Simulation summary

triclinic C16H11N2OP (space group P-1) / r2SCAN+rVV10 / ⟨q_Bader⟩(C) -0.01 e / ⟨q_Bader⟩(H) 0.09 e / ⟨q_Bader⟩(P) 3.23 e / ⟨q_Bader⟩(O) -1.51 e / ⟨q_Bader⟩(N) -1.27 e
trigonal CuTaNbS4 (space group P3m1) / r2SCAN+rVV10 / ⟨q_Bader⟩(Cu) 0.54 e / ⟨q_Bader⟩(Ta) 1.78 e / ⟨q_Bader⟩(Nb) 1.56 e / ⟨q_Bader⟩(S) -0.97 e